SnNi2Te2Se (space group P21)
functional: r2SCAN meta-GGA
cell volume V (12 atoms): 242.8 Å³
volume per atom: 20.23 Å³

Li-Hg-In compound Li2HgIn (space group Fm-3m)
functional: r2SCAN meta-GGA
cell volume V: 292.2 Å³
number of formula units Z: 4

Sr-Pd-Be compound SrPd2Be2 (space group I4/mmm)
functional: r2SCAN meta-GGA
cell volume V (Z = 2): 170.9 Å³

YScGaN3 (space group Pm)
functional: GGA-PBE
cell volume V: 147.4 Å³
number of atoms in the cell: 12

hafnium titanium aluminum carbide HfTi2AlC4 (space group Pmmm)
functional: PET-OMAD-S (machine-learned potential)
cell volume V (Z = 1): 84.31 Å³

Ba3P2O2Se6 (space group P-3m1)
functional: r²SCAN+rVV10
cell volume V (13 atoms): 356.3 Å³

LiLuOS (space group P4/nmm)
functional: PET-MAD-S 1.6+D3(BJ) (machine-learned potential)
cell volume V: 117.4 Å³
number of atoms in the cell: 8
volume per atom: 14.68 Å³

Rh3CoCu6Al2 (space group Cm)
functional: SevenNet-0 (machine-learned potential)
cell volume V (24 atoms): 307.3 Å³

LiNbO3-type SnMgO3
functional: GGA-PBEsol
cell volume V (hexagonal axes): 335.9 Å³
number of formula units Z: 6

antiperovskite Sc3InN (space group Pm-3m)
functional: GGA-PBEsol
cell volume V: 86.34 Å³
number of atoms in the cell: 5

α-Ti (space group P63/mmc)
functional: GGA-PBEsol
cell volume V: 33.26 Å³
number of atoms in the cell: 2

Nb-Tc-Be compound NbTcBe4 (space group F-43m)
functional: r2SCAN meta-GGA
cell volume V: 252.7 Å³
number of atoms in the cell: 24

ZnPb4S3Se2 (space group I4mm)
functional: GGA-PBEsol
cell volume V: 502.6 Å³
number of atoms in the cell: 20

PdS5 (space group C2/m)
functional: TM
cell volume V (12 atoms): 233.0 Å³
volume per atom: 19.42 Å³

bismuth titanium oxide BiTi2O6 (space group C2/m)
functional: r²SCAN+rVV10
cell volume V (Z = 4): 421.2 Å³

yttrium niobium silicide YNbSi4 (space group I4/mmm)
functional: GGA-PBEsol
cell volume V (12 atoms): 219.6 Å³

Ti-Nb-Co-Ru compound Ti2Nb2CoRu3 (space group Fmmm)
functional: PET-OMat-S (machine-learned potential)
cell volume V: 484.8 Å³
number of formula units Z: 4

Ca-Zn-Al compound Ca8Zn2Al (space group Immm)
functional: r2SCAN meta-GGA
cell volume V (22 atoms): 694.8 Å³

Ba2PI (space group R-3m)
functional: HSE06 hybrid DFT
cell volume V (hexagonal axes): 488.2 Å³
number of atoms in the cell: 12

lead strontium titanium oxide PbSrTi2O6 (space group Fm-3m)
functional: GGA-PBEsol
cell volume V (40 atoms): 477.0 Å³

sodium nickel vanadium fluoride NaNiVF6 (space group R3)
functional: r²SCAN+U
cell volume V (hexagonal axes): 339.7 Å³
number of formula units Z: 3

C15 Co2Ta
functional: GGA-PBE
cell volume V (24 atoms): 305.2 Å³

Li4RuIrO6 (space group C2)
functional: PET-OMat-S+D3(BJ) (machine-learned potential)
cell volume V: 210.8 Å³
number of formula units Z: 2

PbNaBrF2 (space group P4mm)
functional: r2SCAN meta-GGA
cell volume V (Z = 1): 112.8 Å³

Ba2EuBiO6 (space group P-1)
functional: r2SCAN meta-GGA
cell volume V: 162.7 Å³
number of formula units Z: 1

Sr-Ir-Zn-Cd compound Sr2Ir2Zn3Cd (space group Pm)
functional: r2SCAN meta-GGA
cell volume V: 185.9 Å³
number of atoms in the cell: 8

Al3P2As (space group I-4m2)
functional: rev-vdW-DF2
cell volume V (Z = 2): 258.9 Å³

Sc4As3Se (space group Pm-3m)
functional: r²SCAN+SOC
cell volume V (8 atoms): 163.2 Å³

Ca4PAsO (space group I4mm)
functional: mBEEF
cell volume V (Z = 2): 317.8 Å³

barium iron oxide BaFeO3 (space group P-3m1)
functional: r²SCAN+U
cell volume V (10 atoms): 141.3 Å³
volume per atom: 14.13 Å³

AsS (space group Fm-3m)
functional: MACE-MPA-0 (machine-learned potential)
cell volume V: 153.3 Å³
number of atoms in the cell: 8
volume per atom: 19.16 Å³

Rb3NaTe2O6 (space group P-3m1)
functional: r2SCAN meta-GGA
cell volume V: 249.7 Å³
number of formula units Z: 1
volume per atom: 20.81 Å³